compound	theory	remark	valence offset (film less substrate) [eV]	conduction offset (film less substrate) [eV]
Amm2 BaTiO3(010) on P42/mnm SnO2(100)	r²SCAN+rVV10 with HSE06 band edges	-	0.511	1.17
tetragonal AgInS2 (110)/tetragonal AlGaAs2 (100) [zincblende (110)] heterostructure	HSE06	not checked against measurements	-0.84	-1.15
orthorhombic Sr2Nb2O7 (010)/cubic RbH (100) heterostructure	r²SCAN+rVV10 with HSE06 band edges	-	-2.78	-2.63
P42/mnm TiO2(110) on I41/amd HfSiO4(100)	r²SCAN+rVV10 with HSE06 band edges	-	1.60	-2.32
cubic CdTe (110)/orthorhombic La2TiO5 (001) heterostructure	r²SCAN+rVV10 with HSE06 band edges	-	1.62	-2.19
I-42d AgAlTe2(110) on I-42d CuInTe2(110)	r²SCAN+rVV10	not checked against measurements	-0.55	0.74
cubic YPtSb (110)/cubic ThNiSn (110) heterostructure	r²SCAN+rVV10 with HSE06 band edges	-	0.510	0.921
cubic ErAuSn (100)/cubic CaSe (100) heterostructure	r²SCAN+rVV10 with HSE06 band edges	4f levels left out	2.24	-0.581
Ia-3 Ho2O3(100) on P21/m Zn3Mo2O9(001)	r²SCAN+rVV10 with HSE06 band edges	4f levels left out	0.437	1.57
cubic SnTe (100)/cubic Ge (100) heterostructure	r²SCAN+rVV10 with HSE06 band edges	-	0.103	-0.314
cubic Mg2Si (110)/orthorhombic Sr2GeSe4 (100) heterostructure	r²SCAN+rVV10 with HSE06 band edges	-	2.38	0.29
tetragonal CuInTe2 (103)/tetragonal AgInSe2 (103) heterostructure	r²SCAN+rVV10 with dielectric-dependent hybrid r²SCAN band edges	not checked against measurements	0.80	0.53
tetragonal Rb2HgO2 (001)/hexagonal WSe2 (0001) heterostructure	r²SCAN+rVV10 with HSE06 band edges	-	0.416	2.39
orthorhombic RuAs2 (010)/orthorhombic SiSe2 (110) heterostructure	r²SCAN+rVV10 with HSE06 band edges	-	1.12	-0.543
cubic BaF2 (110)/cubic SrS (100) heterostructure	r²SCAN+rVV10 with HSE06 band edges	-	-4.84	0.576
monoclinic As2Te3 (001)/orthorhombic SrBi2Ta2O9 (100) heterostructure	r²SCAN+rVV10 with HSE06 band edges	-	2.98	-0.09
cubic SrSe (100)/cubic BaS (100) heterostructure, fit 2	r²SCAN+rVV10 with HSE06 band edges	-	0.255	0.130
monoclinic SrSiO3 (10-1)/rhombohedral SbI3 (0001) heterostructure	r²SCAN+rVV10 with HSE06 band edges	-	-2.39	1.88
orthorhombic AlInN2 (100) [wurtzite (11-20)]/cubic NaCl (100) heterostructure	r²SCAN+rVV10 with HSE06 band edges	-	3.11	-1.06
cubic Ge (110)/tetragonal AlGaAs2 (100) [zincblende (110)] heterostructure, fit 3	r²SCAN+rVV10 with dielectric-dependent hybrid r²SCAN band edges	this method missed its lab check	0.98	-0.26
rhombohedral Ca2PI (0001)/tetragonal HfO2 (101) heterostructure	r²SCAN+rVV10 with HSE06 band edges	-	2.62	-1.36
cubic Li3NbO4 (100)/tetragonal ZrO2 (001) heterostructure	r²SCAN+rVV10 with HSE06 band edges	-	0.419	0.210
monoclinic Y2SiO5 (11-1)/orthorhombic Ca2Ge (001) heterostructure	r²SCAN+rVV10 with HSE06 band edges	-	-5.50	0.362
tetragonal AgInS2 (110)/tetragonal AgAlSe2 (110) heterostructure, fit 3	HSE06	this method missed its lab check	-0.20	-1.05